A neutral missing I atom in TlMnSbI<sub>6</sub> [P312] (27-atom host supercell) was studied in GGA-PBEsol (remark: doubtful: the moment doesn't fit the electron count, so bands are partly filled on this k-mesh), where its cell spin magnetic moment equals 15 μ_B and its largest on-site spin moment equals 4.448 μ_B.